DFT results

At the r2SCAN level, infinite-layer BaCuO2 shows an average Ba Bader charge of 1.52 e, an average Cu Bader charge of 0.98 e and an average O Bader charge of -1.25 e.
At the r²SCAN+rVV10 level, C10H8Br2HgN2S2 (C2/c) shows a magnitude of e²qQ/h at the S site of 41.6 MHz, a frequency of the uppermost S NQR line of 22.9 MHz, an electric field gradient Vzz at Br of 40.4 ×10²¹ V/m², a Br quadrupolar asymmetry parameter ηQ of 0.03, a magnitude of e²qQ/h at the Br site of 302 MHz and a frequency of the uppermost Br NQR line of 151 MHz.
According to HSE06, the O vacancy (V_{O}) in La3BO3N2 (Pnma) (4c site (0.4, 0.25, 0.42)) (remark: further charges may be stable) has an E(2+/+) - E_VBM of 2.09 eV, an E_CBM - E(2+/+) of 0.06 eV, an E(+/0) - E_VBM of 2.13 eV and an E_CBM - E(+/0) of 0.01 eV.
According to r²SCAN with HSE06 band edges, the O vacancy (V_{O}) in Sr4Ta2O9 (P6_3/m) (site multiplicity 12, Wyckoff letter i, coordinates 0.08, 0.35, 0.6) has a zero-phonon line for hole capture in charge state +1 of 3.31 eV, a Franck–Condon relaxation energy on hole trapping by the +1 charge state of 1.44 eV, an average phonon energy ⟨ħω⟩ for hole trapping at a defect of charge +1 of 44 meV, a lower-bound Huang-Rhys factor for capture of a hole by the defect with charge +1 of 32.9, a classical hole capture barrier from the configuration coordinate diagram (initial charge +1) of 0.60 eV and an emission maximum assuming radiative hole capture by a center of charge +1 of 1.86 eV.
According to r²SCAN+U+rVV10 shifted to the HSE06 gap, CrNpCl6 (C2/m) has an optical absorption edge at 10 μm⁻¹ (direct transitions only) of 1.36 eV and an ideal PCE at 0.5 μm absorber thickness (direct transitions only) of 30.4 %.
At the r²SCAN+U level, Ba2VO4 (Pnma) shows a mean local plus induced spin moment per V atom of 1 μ_B.
At the PBEsol level, Ni7GaP2(1 0 0) (I4/mmm) (5.4 Å thick layer) shows a surface energy of 1.97 J m-2.
According to r2SCAN, a neutral Sc-on-Ir antisite (Sc_{Ir}) in ScTiIrNi (F-43m) (32 atoms/cell) has a mean outward NN displacement Δr around the defect of 0.100 Å and a maximum host-atom displacement of 0.130 Å.
At the r2SCAN level, Ta2FeB2 (P4/mbm) shows an epitaxial strain on diamond(001) (best symmetry-preserving lattice match) of 14.4 %, an area of the smallest commensurate cell on diamond(001) with at most 2% strain of 120 Å², an in-plane strain for the best simple symmetry-conserving match to (001)-oriented diamond of 14.4 % and an epitaxial strain on diamond(001) (best simple lattice match) of 14.4 %.
At the r2SCAN level, Sc4ZrO (C2/c) shows an elastic tensor component C46 of 0.7 GPa.
At the r²SCAN+rVV10 with HSE06 band edges level, P63mc ZnO(0001)A on F-43m BP(111)B shows an Ev(film) - Ev(substrate) of -2.40 eV and an Ec(film) - Ec(substrate) of -1.83 eV.
At the PBE0 level, the P–H complex (P_{Si}–H_{i}) in sinoite (Si2N2O) (remark: P_Si–H_i(+2) is lower with its parts further apart) shows an association energy ((P_{Si}-H_{i})•• from P_{Si}• + H_{i}•, positive means attraction) of -0.97 eV.
At the HSE06 level, quadruple perovskite LaCu3Ru4O12 shows a computed single-spin-channel band gap of 2.73 eV.
At the r2SCAN level, MgNi2 (P63/mmc) shows a nearest-neighbour spacing d(Ni–Ni) of 2.35 Å and a closest Mg–Ni contact distance of 2.79 Å.
At the r²SCAN+U level, SnVF4 (Cmmm) shows an average Sn Bader charge of 1.67 e, an average V Bader charge of 1.63 e and an average F Bader charge of -0.82 e.
According to r²SCAN+U+rVV10, Cs3LiCr2Br9 (P-3m1) has a magnetic moment on the chromium atom of 3.28 μ_B.
At the r2SCAN level, Sr2Au5Ga2 (P4/mmm) shows a density ρ of 11 g/cm³.
At the r2SCAN level, Sr and Zr on each other's sites in Sr4Zr4O11 (Pm) (charge: 0) shows a formation energy of a close antisite pair of 2.88 eV.
According to r2SCAN, Ba4PaRu3O12 (Cm) has an energy above the ground-state hull of 0.0 meV/atom, a cohesive energy Ec of 5.88 eV atom⁻¹, a density ρ of 7.21 g/cm³ and a SOC-corrected formation energy of -2.514 eV atom⁻¹.
At the r²SCAN+rVV10 level, a film of CrB(010) on CuS2(100) shows an ideal work of separation of 3.60 J m-2, a shortest nearest-neighbour distance across the interface of 1.99 Å and a work function difference (film minus the substrate) of -1.00 eV.
At the r2SCAN level, SrPd4Au8 (I4/mmm) shows a DOS at EF with SOC of 0.36 per eV per atom.
At the HSE06+D3 level, C2Cl4N3P (Cmcm) (ε_biax = +0.5% in the (001) plane) shows a computed electronic band gap of 4.97 eV.
At the r2SCAN level, MgSn2 (Fddd) shows a maximum ρλ over the transport axes of 13.2 ×10⁻¹⁶ Ω m².
According to r²SCAN+rVV10, amorphous Si45H28N27 at 1.981 g/cm³ (remark: a learned potential made the glass) has a phonon heat capacity Cv(100 K) in the harmonic approximation of 0.271 J/(g K), a phonon heat capacity Cv(150 K) in the harmonic approximation of 0.443 J/(g K), a phonon heat capacity Cv(200 K) in the harmonic approximation of 0.596 J/(g K), a phonon heat capacity Cv(250 K) in the harmonic approximation of 0.726 J/(g K), a phonon heat capacity Cv(300 K) in the harmonic approximation of 0.833 J/(g K) and a phonon heat capacity Cv(400 K) in the harmonic approximation of 0.993 J/(g K).